Calculated properties

| crystal | space group | functional | result |
|---|---|---|---|
| F6LiOs | R-3 | r2SCAN meta-GGA | nearest neighbours (Os–F) 1.89 Å; nearest neighbours (Li–F) 2.01 Å |
| Co3Ni6Pt | P21/m | r2SCAN meta-GGA | nearest neighbours (Co–Co) 2.40 Å; nearest neighbours (Co–Ni) 2.41 Å; nearest neighbours (Ni–Ni) 2.42 Å; nearest neighbours (Ni–Pt) 2.49 Å |
| Gd3Pt2In3 | P-62m | r2SCAN meta-GGA | nearest neighbours (Gd–Pt) 2.96 Å; nearest neighbours (Pt–In) 3.04 Å |
| AgFrHfTe3 | P21/m | r²SCAN+rVV10 | nearest neighbours (Ag–Te) 2.79 Å; nearest neighbours (Hf–Te) 2.81 Å; nearest neighbours (Fr–Te) 3.81 Å |
| RuIrO4 | Cmmm | r2SCAN meta-GGA | nearest neighbours (Ru–O) 1.95 Å; nearest neighbours (Ir–O) 1.96 Å |
| Na4LaNp3Se8 | R-3m | r²SCAN+rVV10 | nearest neighbours (Np–Se) 2.95 Å; nearest neighbours (La–Se) 2.99 Å; nearest neighbours (Na–Se) 3.01 Å |
| FNTl | P21/c | r²SCAN+rVV10 | nearest neighbours (N–N) 1.09 Å; nearest neighbours (Tl–F) 2.42 Å |
| CoCuFeGe2 | Pmma | r2SCAN meta-GGA | nearest neighbours (Fe–Ge) 2.37 Å; nearest neighbours (Co–Ge) 2.41 Å; nearest neighbours (Cu–Cu) 2.46 Å |